Calculated properties

Formula, Symmetry, Functional, Result
YbNa3F7, Cm, DFT-r2SCAN, states at Fermi level with spin-orbit coupling 0.18 per eV per atom
Ni2PtAu, P4/nmm, DFT-r2SCAN, states at Fermi level with spin-orbit coupling 0.95 per eV per atom
Rh3PbO6, Cmmm, DFT-r2SCAN, states at Fermi level with spin-orbit coupling 0.30 per eV per atom
Pt3Co, Pmm2, DFT-r2SCAN, states at Fermi level with spin-orbit coupling 1.05 per eV per atom; cohesive energy with spin-orbit coupling 5.04 eV/atom
Au5MgGe, P4/mmm, DFT-r2SCAN, states at Fermi level with spin-orbit coupling 0.34 per eV per atom
WN, Cm, DFT-r2SCAN, states at Fermi level with spin-orbit coupling 0.10 per eV per atom; cohesive energy with spin-orbit coupling 6.62 eV/atom
IrRhCa2Ge4, Amm2, DFT-r2SCAN, states at Fermi level with spin-orbit coupling 0.41 per eV per atom
Ir2MnHf, Pmmm, DFT-r2SCAN, states at Fermi level with spin-orbit coupling 0.29 per eV per atom; cohesive energy with spin-orbit coupling 6.29 eV/atom
OsCuNaO5, C2/c, DFT-r2SCAN, states at Fermi level with spin-orbit coupling 0.05 per eV per atom; cohesive energy with spin-orbit coupling 4.50 eV/atom
NiY8Te4Se3, R-3m, r2SCAN+rVV10, states at Fermi level with spin-orbit coupling 0.35 per eV per atom
AlPt4Ca2Ge3, P-4m2, DFT-r2SCAN, states at Fermi level with spin-orbit coupling 0.55 per eV per atom
AlZnIr2Ni2Hf2, P-4m2, DFT-r2SCAN, states at Fermi level with spin-orbit coupling 0.47 per eV per atom; cohesive energy with spin-orbit coupling 5.60 eV/atom
AuAsTe4, C2/m, r2SCAN+rVV10, states at Fermi level with spin-orbit coupling 0.46 per eV per atom
Ba3LaY2Te6, C2/m, r2SCAN+rVV10, states at Fermi level with spin-orbit coupling 0.48 per eV per atom
Au3Pd2La2, C2/m, DFT-r2SCAN, states at Fermi level with spin-orbit coupling 0.39 per eV per atom
Sn2Pt9Zr, P4/mmm, DFT-r2SCAN, states at Fermi level with spin-orbit coupling 0.28 per eV per atom